DFT results

monoclinic AlAu₂Ba₂ (C2/m); DFT (r2SCAN); N_5d(E_F) of Ba in states/(eV·Ba atom): 0.79; N_5d(E_F) of Au in states/(eV·Au atom): 0.060; N_3p(E_F) of Al in states/(eV·Al atom): 0.61
monoclinic Sn₂InAu₂ (P2₁/m); DFT (r2SCAN); N_5d(E_F) of Au in states/(eV·Au atom): 0.087; N_5s(E_F) of In in states/(eV·In atom): 0.12; N_5p(E_F) of In in states/(eV·In atom): 0.42; N_5s(E_F) of Sn in states/(eV·Sn atom): 0.085; N_5p(E_F) of Sn in states/(eV·Sn atom): 0.47